| Formula | Case | Functional | Energy gain of the trapped state over the delocalized state [eV] | Level position above the VBM [eV] | Energy cost of the lattice distortion [eV] |
|---|---|---|---|---|---|
| high-temperature monoclinic BiPO4 | hole self-trapping | r2SCAN meta-GGA | 0.55 | 1.75 | 1.20 |